## In2SbP (I-42d), holes
r2SCAN+SOC results
remark: The undoped crystal's own electrons and holes change the coefficient by 10 μV/K or more up to 10¹⁸ per cm³ at 600 K and up to 10¹⁹ at 900 K, and the second set's often at heavier doping and lower temperature too. Those values, of which some even have their sign reversed, hang on the gap, and on giving electrons and holes the same relaxation time. r2SCAN usually makes a gap too narrow. HSE06 gives these bands a gap of 0.69 eV
S (300 K, doping 1e+18 cm⁻³): 390 μV/K
S (300 K, doping 1e+19 cm⁻³): 220 μV/K
S (300 K, doping 1e+20 cm⁻³): 98 μV/K
S (300 K, doping 1e+21 cm⁻³): 37 μV/K

## wurtzite-stannite Ag2HgSe4Sn, p-type conduction
r2SCAN+SOC results
remark: The undoped crystal's own electrons and holes change the coefficient by 10 μV/K or more up to 10¹⁹ per cm³ at 300 K, up to 10²⁰ at 600 K and up to 10²⁰ at 900 K, and the second set's often at heavier doping and lower temperature too. Those values, of which some even have their sign reversed, hang on the gap, and on giving electrons and holes the same relaxation time. r2SCAN usually makes a gap too narrow. HSE06 gives these bands a gap of 0.41 eV
S (300 K, doping 1e+18 cm⁻³): -16 μV/K
S (300 K, doping 1e+19 cm⁻³): 152 μV/K
S (300 K, doping 1e+20 cm⁻³): 90 μV/K
S (300 K, doping 1e+21 cm⁻³): 48 μV/K

## Sn3As2Te2S4 (R-3m), holes
r2SCAN+SOC results
remark: The undoped crystal's own electrons and holes change the coefficient by 10 μV/K or more up to 10¹⁸ per cm³ at 300 K, up to 10¹⁹ at 600 K and up to 10²⁰ at 900 K, and the second set's often at heavier doping and lower temperature too. Those values hang on the gap, and on giving electrons and holes the same relaxation time. r2SCAN usually makes a gap too narrow. HSE06 gives these bands a gap of 0.18 eV
S (300 K, doping 1e+18 cm⁻³): 240 μV/K
S (300 K, doping 1e+19 cm⁻³): 278 μV/K
S (300 K, doping 1e+20 cm⁻³): 121 μV/K

## CsH5N2 (Pnma, No. 62), CB electrons
r2SCAN+SOC results
S (300 K, doping 1e+18 cm⁻³): -382 μV/K
S (300 K, doping 1e+19 cm⁻³): -193 μV/K
S (300 K, doping 1e+20 cm⁻³): -58 μV/K

## monoclinic CdO6Sr2W, p-type conduction
r2SCAN+SOC results
S (300 K, doping 1e+18 cm⁻³): 691 μV/K
S (300 K, doping 1e+19 cm⁻³): 496 μV/K
S (300 K, doping 1e+20 cm⁻³): 317 μV/K
S (300 K, doping 1e+21 cm⁻³): 167 μV/K

## Se6TeTi2 (C2/m, No. 12), p-type conduction
r2SCAN+SOC results
remark: The undoped crystal's own electrons and holes change the coefficient by 10 μV/K or more up to 10¹⁹ per cm³ at 300 K, up to 10²⁰ at 600 K and up to 10²⁰ at 900 K, and the second set's often at heavier doping and lower temperature too. Those values hang on the gap, and on giving electrons and holes the same relaxation time. r2SCAN usually makes a gap too narrow. HSE06 gives these bands a gap of 0.38 eV
S (300 K, doping 1e+18 cm⁻³): 22 μV/K
S (300 K, doping 1e+19 cm⁻³): 104 μV/K
S (300 K, doping 1e+20 cm⁻³): 84 μV/K
S (300 K, doping 1e+21 cm⁻³): 33 μV/K

## MgO3Si post-perovskite (Cmcm, No. 63), p-type conduction
HSE06+SOC results
S (300 K, doping 1e+18 cm⁻³): 742 μV/K
S (300 K, doping 1e+19 cm⁻³): 544 μV/K
S (300 K, doping 1e+20 cm⁻³): 350 μV/K
S (300 K, doping 1e+21 cm⁻³): 177 μV/K

## GaSb3SnZn (Imm2, No. 44), p-type conduction
r2SCAN+SOC results
remark: The undoped crystal's own electrons and holes change the coefficient by 10 μV/K or more up to 10¹⁹ per cm³ at 300 K, up to 10²⁰ at 600 K and up to 10²⁰ at 900 K, and the second set's often at heavier doping and lower temperature too. Those values, of which some even have their sign reversed, hang on the gap, and on giving electrons and holes the same relaxation time. r2SCAN can close a real gap
S (300 K, doping 1e+18 cm⁻³): -52 μV/K
S (300 K, doping 1e+19 cm⁻³): 107 μV/K
S (300 K, doping 1e+20 cm⁻³): 71 μV/K